DFT results

r2SCAN gives AuPtSn<sub>6</sub> (C2/m, No. 12) a ρλ figure of merit along the worst transport axis of 27.1 ×10⁻¹⁶ Ω m².
r2SCAN predicts that Al<sub>2</sub>Sc<sub>3</sub>Zn<sub>9</sub> (Immm, No. 71) has a ρλ figure of merit along the worst transport axis of 20.1 ×10⁻¹⁶ Ω m².
r2SCAN gives Ag<sub>2</sub>ScZr (P4mm, No. 99) a ρλ figure of merit along the worst transport axis of 15.9 ×10⁻¹⁶ Ω m².
r2SCAN predicts that Al<sub>6</sub>Ba<sub>2</sub>CuPd (R-3m, No. 166) has a ρλ figure of merit along the worst transport axis of 31.2 ×10⁻¹⁶ Ω m².
r2SCAN predicts that Ge<sub>2</sub>Ni<sub>2</sub>Pr (I4/mmm, No. 139) has a ρλ figure of merit along the worst transport axis of 12.7 ×10⁻¹⁶ Ω m².
r2SCAN predicts that Ni<sub>2</sub>SbSnSr (P4/nmm, No. 129) has a ρλ figure of merit along the worst transport axis of 17.4 ×10⁻¹⁶ Ω m².
r2SCAN gives Sn<sub>2</sub>Y<sub>3</sub>Zn<sub>3</sub> (Cmcm, No. 63) a ρλ figure of merit along the worst transport axis of 36.9 ×10⁻¹⁶ Ω m² and a degree of spin polarization of the current of 34 %.
r2SCAN gives Ga<sub>2</sub>Pd<sub>7</sub>Sr<sub>3</sub> (R-3m, No. 166) a ρλ figure of merit along the worst transport axis of 33.8 ×10⁻¹⁶ Ω m².
r2SCAN gives Mg3Zn4Ga4 (Immm) a ρλ figure of merit along the worst transport axis of 26.6 ×10⁻¹⁶ Ω m².
r2SCAN gives FePt<sub>2</sub>W (Pmmm, No. 47) a ρλ figure of merit along the worst transport axis of 27.1 ×10⁻¹⁶ Ω m².
r2SCAN gives Cd<sub>3</sub>Tb (P6<sub>3</sub>/mmc, No. 194) a ρλ figure of merit along the worst transport axis of 17.8 ×10⁻¹⁶ Ω m².
r2SCAN gives Al<sub>5</sub>Au<sub>3</sub>Sc<sub>2</sub> (Cmc2<sub>1</sub>, No. 36) a ρλ figure of merit along the worst transport axis of 88.3 ×10⁻¹⁶ Ω m².
r2SCAN predicts that Pa<sub>8</sub>S<sub>17</sub>Ti (C2/m, No. 12) has a ρλ figure of merit along the worst transport axis of 772 ×10⁻¹⁶ Ω m² and a degree of spin polarization of the current of 100 %.
r2SCAN predicts that Pd2ErSi2 (I4/mmm) has a ρλ figure of merit along the worst transport axis of 14.5 ×10⁻¹⁶ Ω m².
r2SCAN gives La<sub>2</sub>Pd<sub>9</sub>Sb<sub>3</sub> (Cmcm, No. 63) a ρλ figure of merit along the worst transport axis of 25.1 ×10⁻¹⁶ Ω m².
r2SCAN predicts that Ni<sub>7</sub>Pt<sub>5</sub> (Pmmm, No. 47) has a ρλ figure of merit along the worst transport axis of 9.40 ×10⁻¹⁶ Ω m² and a degree of spin polarization of the current of 28 %.